Computed values

| Crystal | Space group | Theory | Result |
|---|---|---|---|
| Au₄In₂Sn | R3̄m, #166 | DFT (r2SCAN) | energy above hull 75 meV/atom; cohesive energy 3.23 eV/atom; states at Fermi level 0.31 per eV per atom; unenhanced Sommerfeld coefficient 5.18 mJ/(mol K²); density 12.19 g/cm³; formation energy with spin-orbit coupling -0.120 eV/atom |
| YMgZr2N | P4/mmm | DFT (r2SCAN) | energy above hull 96 meV/atom; cohesive energy 5.18 eV/atom; states at Fermi level 0.49 per eV per atom; unenhanced Sommerfeld coefficient 5.75 mJ/(mol K²); density 5.18 g/cm³ |
| La₂CoNiSn₄ | Amm2, #38 | DFT (r2SCAN) | energy above hull 14 meV/atom; cohesive energy 4.40 eV/atom; states at Fermi level 0.32 per eV per atom; unenhanced Sommerfeld coefficient 6.00 mJ/(mol K²); density 7.61 g/cm³; formation energy with spin-orbit coupling -0.614 eV/atom |
| Ni₂PtAl | I4̄m2, #119 | DFT (r2SCAN) | energy above hull 47 meV/atom; cohesive energy 5.19 eV/atom; states at Fermi level 1.16 per eV per atom; unenhanced Sommerfeld coefficient 10.96 mJ/(mol K²); density 11.36 g/cm³; formation energy with spin-orbit coupling -0.539 eV/atom |
| PdPt₅Sb₂ | Pbam, #55 | DFT (r2SCAN) | energy above hull 101 meV/atom; cohesive energy 4.89 eV/atom; states at Fermi level 0.47 per eV per atom; unenhanced Sommerfeld coefficient 8.96 mJ/(mol K²); density 16.05 g/cm³; formation energy with spin-orbit coupling -0.151 eV/atom |
| La₂Co₃CuGe₄ | P4̄m2, #115 | DFT (r2SCAN) | energy above hull 11 meV/atom; cohesive energy 4.69 eV/atom; states at Fermi level 0.49 per eV per atom; unenhanced Sommerfeld coefficient 11.5 mJ/(mol K²); density 7.63 g/cm³ |
| TaNi3Zn2 | P4/mmm | DFT (r2SCAN) | energy above hull 42 meV/atom; cohesive energy 4.38 eV/atom; states at Fermi level 0.51 per eV per atom; unenhanced Sommerfeld coefficient 7.26 mJ/(mol K²); density 10.9 g/cm³; formation energy with spin-orbit coupling -0.234 eV/atom |
| NiPtP | P2₁/m, #11 | DFT (r2SCAN) | energy above hull 79 meV/atom; cohesive energy 5.01 eV/atom; states at Fermi level 0.42 per eV per atom; unenhanced Sommerfeld coefficient 2.94 mJ/(mol K²); density 11.64 g/cm³; formation energy with spin-orbit coupling -0.420 eV/atom |
| Ag₂InSnCl₈ | P2/m, #10 | r2SCAN+rVV10 | energy above hull 68 meV/atom; cohesive energy 2.97 eV/atom; states at Fermi level 0.27 per eV per atom; unenhanced Sommerfeld coefficient 7.7 mJ/(mol K²); density 4.05 g/cm³; formation energy with spin-orbit coupling -1.049 eV/atom |
| Ba₃MgIr₂O₉ | P6₃/mmc, #194 | DFT (r2SCAN) | energy above hull 6 meV/atom; cohesive energy 5.32 eV/atom; states at Fermi level 0.18 per eV per atom; unenhanced Sommerfeld coefficient 6.5 mJ/(mol K²); density 7.86 g/cm³; formation energy with spin-orbit coupling -2.155 eV/atom |
| CrPd₉Bi₂ | P4/mmm, #123 | DFT (r2SCAN) | energy above hull 10 meV/atom; cohesive energy 3.95 eV/atom; states at Fermi level 0.53 per eV per atom; unenhanced Sommerfeld coefficient 15.0 mJ/(mol K²); density 12.04 g/cm³; formation energy with spin-orbit coupling -0.165 eV/atom |
| ZrCuIn | P6₃mc, #186 | DFT (r2SCAN) | energy above hull 21 meV/atom; cohesive energy 4.31 eV/atom; states at Fermi level 0.26 per eV per atom; unenhanced Sommerfeld coefficient 1.83 mJ/(mol K²); density 7.85 g/cm³ |
| Ca2MgPt3 | R-3m | DFT (r2SCAN) | energy above hull 0.0 meV/atom; cohesive energy 4.79 eV/atom; states at Fermi level 0.35 per eV per atom; unenhanced Sommerfeld coefficient 4.98 mJ/(mol K²); density 9.99 g/cm³; formation energy with spin-orbit coupling -0.940 eV/atom |
| BaCuZn | P6̄m2, #187 | DFT (r2SCAN) | energy above hull 56 meV/atom; cohesive energy 2.56 eV/atom; states at Fermi level 0.64 per eV per atom; unenhanced Sommerfeld coefficient 4.53 mJ/(mol K²); density 5.59 g/cm³ |
| Rh₄PdBe₅ | P4/mmm, #123 | DFT (r2SCAN) | energy above hull 2 meV/atom; cohesive energy 5.14 eV/atom; states at Fermi level 0.41 per eV per atom; unenhanced Sommerfeld coefficient 9.6 mJ/(mol K²); density 8.77 g/cm³ |
| Fe₂IrGe | F4̄3m, #216 | DFT (r2SCAN) | energy above hull 63 meV/atom; cohesive energy 5.23 eV/atom; states at Fermi level 0.54 per eV per atom; unenhanced Sommerfeld coefficient 5.12 mJ/(mol K²); density 12.09 g/cm³; formation energy with spin-orbit coupling -0.135 eV/atom |
| Rb2LuF4 | I4/mmm | r2SCAN+rVV10 | energy above hull 124 meV/atom; cohesive energy 4.71 eV/atom; states at Fermi level 0.14 per eV per atom; unenhanced Sommerfeld coefficient 2.38 mJ/(mol K²); density 3.69 g/cm³ |
| FePdCu | P2₁/m, #11 | DFT (r2SCAN) | energy above hull 77 meV/atom; cohesive energy 4.26 eV/atom; states at Fermi level 0.44 per eV per atom; unenhanced Sommerfeld coefficient 3.09 mJ/(mol K²); density 9.63 g/cm³ |
| Ca2Pd4AlSi3 | P-4m2 | DFT (r2SCAN) | energy above hull 44 meV/atom; cohesive energy 4.62 eV/atom; states at Fermi level 0.48 per eV per atom; unenhanced Sommerfeld coefficient 11.4 mJ/(mol K²); density 5.79 g/cm³ |
| Ti₄MnPd | P4/mmm, #123 | DFT (r2SCAN) | energy above hull 45 meV/atom; cohesive energy 4.57 eV/atom; states at Fermi level 1.07 per eV per atom; unenhanced Sommerfeld coefficient 15.18 mJ/(mol K²); density 6.25 g/cm³ |
| YbRu3B2 | P6/mmm | DFT (r2SCAN) | energy above hull 0.0 meV/atom; cohesive energy 5.97 eV/atom; states at Fermi level 0.98 per eV per atom; unenhanced Sommerfeld coefficient 13.86 mJ/(mol K²); density 10.64 g/cm³; formation energy with spin-orbit coupling -0.434 eV/atom |
| Fe₇Co | P4/mmm, #123 | DFT (r2SCAN) | energy above hull 7 meV/atom; cohesive energy 4.73 eV/atom; states at Fermi level 0.61 per eV per atom; unenhanced Sommerfeld coefficient 11.44 mJ/(mol K²); density 8.06 g/cm³ |
| BiSbAs2 | R3m | r2SCAN+rVV10 | energy above hull 38 meV/atom; cohesive energy 2.86 eV/atom; states at Fermi level 0.16 per eV per atom; unenhanced Sommerfeld coefficient 1.48 mJ/(mol K²); density 7.09 g/cm³; formation energy with spin-orbit coupling 0.033 eV/atom |
| Y5PdSe4 | C2/m | DFT (r2SCAN) | energy above hull 16 meV/atom; cohesive energy 5.28 eV/atom; states at Fermi level 0.50 per eV per atom; unenhanced Sommerfeld coefficient 11.8 mJ/(mol K²); density 5.94 g/cm³ |